## kesterite-type Cu<sub>2</sub>ZnSiS<sub>4</sub>, (110)-oriented surface, slab: large
the study of adsorption in HSE06+D4 (starting from r²SCAN's structures) results
ΔE<sub>ads</sub>(CO) at the HSE06-D4 level: -0.87 eV

## ZnMoO<sub>4</sub> (P2/c), (010)-oriented surface
the study of adsorption in HSE06+D4 (starting from r²SCAN's structures) results
ΔE<sub>ads</sub>(CO) at the HSE06-D4 level: -0.35 eV
ΔE<sub>ads</sub>(H<sub>2</sub>O) at the HSE06-D4 level: -0.74 eV
adsorption energy of CO relative to that of H<sub>2</sub>O at the HSE06-D4 level: 0.39 eV